Computed values

According to r²SCAN, Mo2GaN in P63/mmc has a magnetic moment per formula unit of 0.00 μB. According to r²SCAN, Li2ScH4 in R-3m has a magnetic moment per formula unit of 0.00 μB. At the r²SCAN level, U(BH4)3 in Fm-3c shows a magnetic moment per formula unit of 3.00 μB. At the r2SCAN+rVV10 level, Sc4As3S in Cmmm shows a magnetic moment per formula unit of 0.00 μB. According to r²SCAN, KLiF2 in C2/c has a magnetic moment per formula unit of 0.00 μB. At the revPBE+D3 level, perovskite gadolinium manganite shows a magnetic moment per formula unit of 3.0 μB. According to r2SCAN+rVV10, copper indium diselenide in Pmc2_1 has a magnetic moment per formula unit of 0.00 μB. At the r2SCAN+rVV10 level, Cs3SbI in C2/m shows a magnetic moment per formula unit of 0.00 μB. According to r2SCANh, Ba7CuNb16O48 in P1 (remark: the magnetic order is undecided) has a magnetic moment per formula unit of 1.00 μB. According to r2SCANh, Mg8Hg8Si16SbAs31 in P1 has a magnetic moment per formula unit of 0.00 μB. According to r2SCAN+U, Cs2VW3O12 in R-3m has a magnetic moment per formula unit of 1.00 μB. According to r2SCAN+rVV10, Fe3TiO6 in R3 has a magnetic moment per formula unit of 4.0 μB.